Simulation summary

DFT (r2SCAN) predicts that NaWSi2 [#129] has a total spin moment of 0.00 μB per formula unit.
DFT (PBEsol) gives IrNi3Cu3 [#107] (remark: doubtful; another spin order may be lower) a net magnetic moment of 1.59 μB per formula unit.
r2SCAN+rVV10 predicts that trigonal strontium digermanide has a total magnetic moment of 0.00 μB/formula unit.
r2SCAN+U predicts that CrSbO4 (chromium antimonate) [#65] has a magnetic moment per formula unit of 0.00 μB.
DFT (PBE) predicts that MoFe2Al [#225] (remark: not the ground state) has a total magnetic moment per formula unit of 0.81 μB.
DFT (r2SCAN) predicts that ThFe3Co2 [#191] has a total spin moment of 10.12 μB per formula unit.
DFT (PBE) gives ErNi4Ag [#216] (remark: doubtful; another spin order may be lower) a magnetic moment of 3.87 μB per formula unit.
r2SCAN+rVV10 predicts that Bi2SiSe4 [#160] has a net moment of 0.00 μB/formula unit.
DFT (PBE) gives K3SbS4 (potassium tetrathioantimonate) [#36] a total magnetic moment per formula unit of 0.00 μB.
DFT (r2SCAN) gives CuAl2-type dichromium boride a total magnetic moment of 0.00 μB/formula unit.
HSE06+D3 gives LaNi12B6 [#36] a magnetic moment of 0.88 μB/formula unit.
DFT (r2SCAN) gives Y3Pd2Si3 [#63] a total spin moment per formula unit of 0.00 μB.